First-principles data

We ran r2SCAN meta-GGA on MgCuAs$_{2}$ (Fmmm, no. 69) and found that its absorption of a small sphere in water (400 to 700 nm) is 17 μm²/μm³ and its absorption of a small sphere in water (700 to 1350 nm) is 8.3 μm²/μm³. When ZrIrGa (Pnma, no. 62) is calculated with r2SCAN meta-GGA, the absorption of a small sphere in water (400 to 700 nm) is 13 μm²/μm³ and the absorption of a small sphere in water (700 to 1350 nm) is 5.1 μm²/μm³. When Ca$_{3}$Au$_{2}$Bi$_{3}$ (Cmcm, no. 63) is calculated with r2SCAN+rVV10, the absorption of a small sphere in water (400 to 700 nm) is 13 μm²/μm³ and the absorption of a small sphere in water (700 to 1350 nm) is 5.9 μm²/μm³. We ran r2SCAN meta-GGA on Ni3B (I-4) and found that its absorption of a small sphere in water (400 to 700 nm) is 20 μm²/μm³ and its absorption of a small sphere in water (700 to 1350 nm) is 3.9 μm²/μm³. When CaRu$_{2}$Ge$_{2}$ (Fddd, no. 70) is calculated with r2SCAN meta-GGA, the absorption of a small sphere in water (400 to 700 nm) is 14 μm²/μm³ and the absorption of a small sphere in water (700 to 1350 nm) is 6.7 μm²/μm³. We ran r2SCAN meta-GGA on AgGa$_{2}$Al$_{2}$ (R$\bar{3}$m, no. 166) and found that its absorption of a small sphere in water (400 to 700 nm) is 3.0 μm²/μm³ and its absorption of a small sphere in water (700 to 1350 nm) is 0.85 μm²/μm³. We ran r2SCAN meta-GGA on ZrIrPdZn (F-43m) and found that its absorption of a small sphere in water (400 to 700 nm) is 16 μm²/μm³ and its absorption of a small sphere in water (700 to 1350 nm) is 6.5 μm²/μm³. When La2Pt4P3 (I-4m2) is calculated with r2SCAN meta-GGA, the absorption of a small sphere in water (400 to 700 nm) is 13 μm²/μm³ and the absorption of a small sphere in water (700 to 1350 nm) is 4.8 μm²/μm³. We ran r2SCAN+rVV10 on SrRhPdBi$_{2}$ (P2$_{1}$/m, no. 11) and found that its absorption of a small sphere in water (400 to 700 nm) is 27 μm²/μm³ and its absorption of a small sphere in water (700 to 1350 nm) is 6.8 μm²/μm³. When Rh$_{5}$Zn$_{2}$SiB$_{2}$ (P4/mbm, no. 127) is calculated with r2SCAN meta-GGA, the absorption of a small sphere in water (400 to 700 nm) is 15 μm²/μm³ and the absorption of a small sphere in water (700 to 1350 nm) is 5.4 μm²/μm³. We ran r2SCAN meta-GGA on MgFePd$_{2}$ (P4/mmm, no. 123) and found that its absorption of a small sphere in water (400 to 700 nm) is 20 μm²/μm³ and its absorption of a small sphere in water (700 to 1350 nm) is 4.2 μm²/μm³. When Zr$_{5}$Pb$_{3}$ (P6$_{3}$/mcm, no. 193) is calculated with r2SCAN meta-GGA, the absorption of a small sphere in water (400 to 700 nm) is 15 μm²/μm³ and the absorption of a small sphere in water (700 to 1350 nm) is 4.4 μm²/μm³. When LaSbS (P4/nmm, no. 129) is calculated with r2SCAN+rVV10, the absorption of a small sphere in water (400 to 700 nm) is 22 μm²/μm³ and the absorption of a small sphere in water (700 to 1350 nm) is 6.7 μm²/μm³. When LaPdAgAl$_{2}$ (P4/nmm, no. 129) is calculated with r2SCAN meta-GGA, the absorption of a small sphere in water (400 to 700 nm) is 30 μm²/μm³ and the absorption of a small sphere in water (700 to 1350 nm) is 5.6 μm²/μm³. We ran r2SCAN meta-GGA on DyRh3Si2 (P6/mmm, No. 191) and found that its absorption of a small sphere in water (400 to 700 nm) is 21 μm²/μm³ and its absorption of a small sphere in water (700 to 1350 nm) is 3.7 μm²/μm³. We ran r2SCAN meta-GGA on Sc$_{6}$RhIr$_{5}$ (Cmmm, no. 65) and found that its absorption of a small sphere in water (400 to 700 nm) is 23 μm²/μm³ and its absorption of a small sphere in water (700 to 1350 nm) is 3.8 μm²/μm³. We ran r2SCAN+rVV10 on Pd$_{3}$VTe$_{4}$ (R3m, no. 160) and found that its absorption of a small sphere in water (400 to 700 nm) is 18 μm²/μm³ and its absorption of a small sphere in water (700 to 1350 nm) is 7.6 μm²/μm³. When HfPd$_{6}$Sb (P4/mmm, no. 123) is calculated with r2SCAN meta-GGA, the absorption of a small sphere in water (400 to 700 nm) is 10 μm²/μm³ and the absorption of a small sphere in water (700 to 1350 nm) is 3.6 μm²/μm³. We ran r2SCAN+rVV10 on Ir$_{4}$SnBi$_{12}$ (Im$\bar{3}$, no. 204) and found that its absorption of a small sphere in water (400 to 700 nm) is 10 μm²/μm³ and its absorption of a small sphere in water (700 to 1350 nm) is 3.0 μm²/μm³. We ran r2SCAN meta-GGA on Y$_{2}$RhAgC (P4/mmm, no. 123) and found that its absorption of a small sphere in water (400 to 700 nm) is 18 μm²/μm³ and its absorption of a small sphere in water (700 to 1350 nm) is 8.1 μm²/μm³. We ran r2SCAN meta-GGA on Sc$_{3}$Ag$_{2}$Ga (P4/mmm, no. 123) and found that its absorption of a small sphere in water (400 to 700 nm) is 22 μm²/μm³ and its absorption of a small sphere in water (700 to 1350 nm) is 7.0 μm²/μm³. We ran r2SCAN+rVV10 on NbRuTe (R$\bar{3}$m, no. 166) and found that its absorption of a small sphere in water (400 to 700 nm) is 6.7 μm²/μm³ and its absorption of a small sphere in water (700 to 1350 nm) is 1.6 μm²/μm³. We ran r2SCAN meta-GGA on WPt$_{5}$ (Cmmm, no. 65) and found that its absorption of a small sphere in water (400 to 700 nm) is 7.9 μm²/μm³ and its absorption of a small sphere in water (700 to 1350 nm) is 2.9 μm²/μm³. When MgBi$_{2}$ (C2/m, no. 12) is calculated with r2SCAN+rVV10, the absorption of a small sphere in water (400 to 700 nm) is 14 μm²/μm³ and the absorption of a small sphere in water (700 to 1350 nm) is 4.2 μm²/μm³.